DFT results

r²SCAN predicts that the Mn-Co-Ir-Ga compound MnCoIrGa (F-43m) has a net magnetic moment of 0.00 μB/formula unit.